crystal  symmetry  functional  result
tetragonal zinc silicate  I-42d  HSE06 hybrid DFT  unit cell volume 319.8 Å³; number of atoms in the cell 28
orthorhombic Pb2GeSiO8  Cmm2  optB86b-vdW  unit cell volume 275.0 Å³; number of atoms in the cell 24; volume per atom 11.46 Å³
CsSCN  Pnma  HSE06 hybrid DFT  cell volume V (16 atoms) 449.6 Å³
LiRhSi2  P4/nmm  r2SCAN+SOC  cell volume V 115.9 Å³; number of formula units Z 2; volume per atom 14.49 Å³
tetragonal MgCdY6Zn4  P4/mmm  r2SCAN meta-GGA  cell volume V (Z = 1) 288.5 Å³
hexagonal AuPd4In3  P-6m2  r2SCAN meta-GGA  unit-cell volume 149.5 Å³; number of formula units Z 1; volume per atom 18.68 Å³
Li2FeBO4  C2221  HSE06 hybrid DFT  unit cell volume 299.8 Å³; number of formula units Z 4
orthorhombic Zn3SnO5  Pmn2_1  r2SCAN+rVV10  unit cell volume (72 atoms) 838.1 Å³
monoclinic Zn23PdO24  C2/m  r2SCAN meta-GGA  cell volume 944.6 Å³; number of formula units Z 2
tetragonal lithium thioindate  P-4m2  HSE06 hybrid DFT  unit cell volume (4 atoms) 90.60 Å³; volume per atom 22.65 Å³
cubic MgTlInZnF6  F-43m  DFT (PBEsol)  cell volume 547.0 Å³; number of atoms in the cell 40
In2GaVO6  P-6m2  r2SCAN meta-GGA  volume of the unit cell (Z = 1) 116.3 Å³
rhombohedral BaPt2Cd  R-3m  DFT-LDA  volume of the unit cell (hexagonal axes, 12 atoms) 295.0 Å³
triclinic Zn2CrTa2O8  P-1  r2SCAN+U  conventional cell volume (Z = 2) 298.7 Å³
monoclinic IrPd3Sn4  Pm  r2SCAN meta-GGA  volume of the unit cell 154.0 Å³; number of atoms in the cell 8; volume per atom 19.25 Å³
Sc3Au2Al4  C2/m  r2SCAN+SOC  unit cell volume 330.5 Å³; number of formula units Z 2